Simulation summary

Within r²SCAN, silicon(IV) selenide in No. 14 is found to have a hole conductivity effective mass (directional harmonic mean) of 1.220 m_e.
Within r²SCAN, SrMg2Zr2O7 in Imm2 is found to have a hole conductivity effective mass (directional harmonic mean) of 1.634 m_e.